With r²SCAN+rVV10, we obtain for bismuth aluminum sulfide (BiAlS₃) (P2₁/c, No. 14) (at T = 600 K) a 50% thermal conductivity accumulation frequency of 29 cm^-1 and a 90% thermal conductivity accumulation frequency of 130 cm^-1.
With r2SCAN, we obtain for HfZrO4 (P21/c) (at 300 K) a 50% thermal conductivity accumulation frequency of 76 cm^-1 and a 90% thermal conductivity accumulation frequency of 234 cm^-1.
Calculations on AsO₅ScSr (C2/c, No. 15) (at T = 300 K) with r2SCAN yield a 50% thermal conductivity accumulation frequency of 71 cm^-1 and a 90% thermal conductivity accumulation frequency of 510 cm^-1.
With r2SCAN, we obtain for strontium silver copper oxide (Sr₂AgCuO₄) (P4/mmm, No. 123) (at T = 300 K) a 50% thermal conductivity accumulation frequency of 89 cm^-1 and a 90% thermal conductivity accumulation frequency of 239 cm^-1.